First-principles data

1. orthorhombic Mn2PN3 (space group Cmc21): r2SCAN magnetisation μ₀M with spins free to rotate 0.00 T, resultant moment per magnetic site with spin orientations relaxed 0.00 μ_B